Calculated properties

Q: What does PET-OMat-S (machine-learned potential) give for Lu₂Rh₂Sb (Immm, no. 71)?
A: The volume of the unit cell is 204.4 Å³ and the number of formula units Z is 2.

Task: estimate the DFT (PBE) result for MgTi₃Ru₂Pt₂ (P4/nmm, no. 129).
Answer: volume of the unit cell (Z = 2) 243.8 Å³

Task: estimate the HSE12s result for Ti₂Ta₂Mo (P1̄, no. 2).
Answer: volume of the unit cell (5 atoms) 85.32 Å³

Task: estimate the DFT (PBE) result for Mo₃Ni₃B (Fd3̄m, no. 227).
Answer: volume of the unit cell 1385 Å³ and number of atoms in the cell 112

Q: What does DFT (PBE) give for CrFeGa2 (P4/mmm)?
A: The volume of the unit cell (Z = 1) is 53.51 Å³.

Task: estimate the MACE-MPA-0 (machine-learned potential) result for SrCu₂O₂ (I4₁/amd, no. 141).
Answer: volume of the unit cell 301.5 Å³ and number of formula units Z 4

Task: estimate the r2SCAN meta-GGA result for YbPd₃B (Pm3̄m, no. 221).
Answer: volume of the unit cell (5 atoms) 78.10 Å³

Task: estimate the HSE06 hybrid DFT result for CaBe3F8 (C2).
Answer: volume of the unit cell 355.2 Å³ and number of atoms in the cell 24

Task: estimate the r2SCAN+U result for Sr₄Mn₃O₉ (Imm2, no. 44).
Answer: volume of the unit cell 421.4 Å³, number of atoms in the cell 32 and volume per atom 13.17 Å³

Q: What does r2SCAN meta-GGA give for silica (Pna2₁, no. 33)?
A: The volume of the unit cell is 177.6 Å³, the number of atoms in the cell is 12 and the volume per atom is 14.80 Å³.

Q: What does r2SCAN meta-GGA give for W₃TiSi₂C₆ (P31m, no. 157)?
A: The volume of the unit cell is 145.0 Å³ and the number of formula units Z is 1.

Task: estimate the DFT-LDA result for TlYTe₂ (R3̄m, no. 166).
Answer: volume of the unit cell (hexagonal axes) 378.4 Å³ and number of formula units Z 3

Task: estimate the SevenNet-0 (machine-learned potential) result for CsPbTlBr₆ (P312, no. 149).
Answer: volume of the unit cell 409.2 Å³, number of formula units Z 1 and volume per atom 45.47 Å³

Q: What does DFT (PBEsol) give for YAuOS (Cmme, no. 67)?
A: The volume of the unit cell is 273.3 Å³ and the number of formula units Z is 4.

Task: estimate the r2SCAN+rVV10 result for Ba₃H₂Si₂O₆ (R3̄m, no. 166).
Answer: volume of the unit cell (hexagonal axes, Z = 3) 587.0 Å³ and volume per atom 15.05 Å³

Task: estimate the DFT (PBE) result for RbRh₂BiSb (I4mm, no. 107).
Answer: volume of the unit cell (Z = 2) 278.4 Å³